Simulation summary

4H-SiC by PBE+D3(BJ) => cell volume (Z = 4) 82.62 Å³
perovskite CdVO₃ by r2SCAN => cell volume V 211.2 Å³, number of formula units Z 4
zinc-blende CdTe (F-43m) by PBEsol => unit cell volume 273.8 Å³, number of formula units Z 4
AgPbCl₃ (Pm) by PBEsol => cell volume (5 atoms) 156.8 Å³
zircon-type YbPO₄ by PBE+D3 => volume of the unit cell (Z = 4) 284.2 Å³
delta-Pd2Al3 (P-3m1) by PET-OMAD-S (machine-learned potential) => cell volume V (Z = 1) 78.87 Å³, volume per atom 15.77 Å³
Li₂CdGeS₄ (Pmn2₁) by vdW-DF2 => cell volume V (16 atoms) 364.5 Å³, volume per atom 22.78 Å³
NbTaSi (I4/mmm) by r2SCAN+SOC => cell volume V (12 atoms) 200.1 Å³
GeTi₃O₈ (Cmmm) by GFN1-xTB (tight binding) => volume of the conventional unit cell 223.0 Å³, number of atoms in the cell 24
NaMn(SeO₄)₂ (C2/m) by r2SCAN => unit cell volume 315.4 Å³, number of formula units Z 2
As₄Se₃ (R3̄m) by rVV10 => volume of the unit cell (hexagonal axes, 21 atoms) 503.3 Å³
VZrRuN₃ (P6̄) by PBEsol => unit-cell volume 62.66 Å³, number of formula units Z 1